Simulation summary

r2SCAN+rVV10 predicts that C14 GdRu$_2$ has a net moment of 6.32 μB/formula unit.
DFT-PBE predicts that LaMn$_2$Al$_2$B (P4/mmm, #123) has a net moment of 0.00 μB/formula unit.
r2SCANh gives CsRbPa$_2$Se$_6$ (Fm$\bar{3}$m, #225) a net moment of 0.00 μB/formula unit.
DFT-r2SCAN predicts that orthorhombic barium fluoride (Pnma, #62) has a net moment of 0.00 μB/formula unit.
DFT-PBEsol gives orthorhombic yttrium manganite a net moment of 4.0 μB/formula unit.
DFT-r2SCAN gives BaBiO$_2$I (Cmcm, #63) a net moment of 0.00 μB/formula unit.
DFT-PBEsol gives NiFe (P$\bar{6}$m2, #187) a net moment of 3.08 μB/formula unit.
DFT-r2SCAN predicts that Heusler Fe$_2$TiGa has a net moment of 3.69 μB/formula unit.
r2SCAN+rVV10 gives NaErCl4 (P2/c) (remark: 4f moments left out) a net moment of 0.00 μB/formula unit.
DFT-r2SCAN gives BaCd2Pb2 (I4/mmm) a net moment of 0.00 μB/formula unit.
DFT-r2SCAN gives Na$_{32}$O$_{15}$ (Im$\bar{3}$m, #229) a net moment of 0.00 μB/formula unit.
r2SCAN+rVV10 gives KLi$_3$Si$_4$O$_{10}$ (C2/m, #12) a net moment of 0.00 μB/formula unit.
DFT-r2SCAN gives RaPt (P6$_3$/mmc, #194) a net moment of 0.00 μB/formula unit.
DFT-r2SCAN gives SnTc$_2$O$_6$ (C2/m, #12) a net moment of 0.00 μB/formula unit.
r2SCAN+D3(BJ) predicts that Cu$_2$MoCl$_6$ (R$\bar{3}$, #148) (remark: another spin order may be lower) has a net moment of 2.00 μB/formula unit.
DFT-HSE06 gives Ag2CdSiSe4 (Pmn21) a net moment of 0.00 μB/formula unit.
DFT-PBEsol gives Li$_2$Co$_2$Rh$_2$Ga$_5$ (Cmcm, #63) (remark: the magnetic order is undecided) a net moment of 2.49 μB/formula unit.
r2SCAN+rVV10 gives Li$_3$Ga$_{14}$ (R3m, #160) a net moment of 0.00 μB/formula unit.
DFT-r2SCAN gives NaCu4O(PO4)2Cl (P21/c) a net moment of 0.00 μB/formula unit.
DFT-r2SCAN predicts that CsLuCdTe$_3$ (Cmcm, #63) has a net moment of 0.00 μB/formula unit.
r2SCAN+rVV10 gives TcOCl$_2$·2H$_2$O (C2/m, #12) (remark: the magnetic order is undecided) a net moment of 0.46 μB/formula unit.
DFT-r2SCAN gives Fe5Ge2B (I4/mcm) (remark: the magnetic order is undecided) a net moment of 11.14 μB/formula unit.
optB88-vdW predicts that Ni$_5$Ag (P4/mmm, #123) (remark: another spin order may be lower) has a net moment of 2.82 μB/formula unit.
DFT-r2SCAN gives FeMnSe3 (P21/m) (remark: another spin order may be lower) a net moment of 5.03 μB/formula unit.